compound & space group & theory & result \\
\hline
Y$_{2}$Zn$_{3}$Si & Pmc2$_{1}$, #26 & r2SCAN & average partial charge on yttrium by Bader partitioning 1.63 e; average partial charge on zinc by Bader partitioning -0.65 e; average partial charge on silicon by Bader partitioning -1.31 e \\
ordered Na$_{2}$Se$_{0.8}$S$_{0.2}$ & I4/m, #87 & r2SCAN+rVV10 & average partial charge on sodium by Bader partitioning 0.83 e; average partial charge on selenium by Bader partitioning -1.65 e; average partial charge on sulfur by Bader partitioning -1.67 e \\
BiPtTe & P3m1, #156 & r2SCAN+rVV10 & average partial charge on bismuth by Bader partitioning 0.64 e; average partial charge on platinum by Bader partitioning -0.71 e; average partial charge on tellurium by Bader partitioning 0.07 e \\
Tl$_{2}$VCl$_{5}$ & P4/mmm, #123 & r2SCAN+U+rVV10 & average partial charge on thallium by Bader partitioning 0.80 e; average partial charge on vanadium by Bader partitioning 1.77 e; average partial charge on chlorine by Bader partitioning -0.67 e \\